Calculations on zinc telluride (ZnTe) with DFT-PBEsol yield a coefficient of linear expansion at 300 K averaged over the three principal axes of 7.912 10⁻⁶/K, a Gruneisen gamma at 300 K of 0.854, a heat capacity at 300 K under constant pressure of 48.32 J/(mol K) and an entropy S at T = 298.15 K of 81.50 J/(mol K). As measured, ZnTe (F-43m) has a linear thermal expansion coefficient of 8.2 10⁻⁶/K (300 K), a Grüneisen parameter of 0.07 (zincblende, low-temperature limit, from thermal expansion), a heat capacity of 51 J/(mol K) (cubic, 300 K) and a standard entropy of 82.12 J/(mol K) (298 K, from fit to measured heat capacities, calorimetry).
Calculations on orthorhombic Ga4Sr [Fmmm, no. 69] with PET-OMAD-S (machine-learned potential) yield a coefficient of linear expansion at 300 K averaged over the three principal axes of 25.10 10⁻⁶/K, a Gruneisen gamma at 300 K of 1.992, a heat capacity at 300 K under constant pressure of 126.00 J/(mol K) and an entropy S at T = 298.15 K of 202.30 J/(mol K).
With PET-OMAD-S (machine-learned potential), we obtain for Na2In2SeS3 [Cm] a coefficient of linear expansion at 300 K averaged over the three principal axes of 21.21 10⁻⁶/K, a Gruneisen gamma at 300 K of 1.585, a heat capacity at 300 K under constant pressure of 194.64 J/(mol K) and an entropy S at T = 298.15 K of 278.24 J/(mol K).
With DFT-PBEsol, we obtain for cubic Al6LiSc [Fm-3m, no. 225] a coefficient of linear expansion at 300 K averaged over the three principal axes of 14.93 10⁻⁶/K, a Gruneisen gamma at 300 K of 1.577, a heat capacity at 300 K under constant pressure of 183.68 J/(mol K) and an entropy S at T = 298.15 K of 194.24 J/(mol K).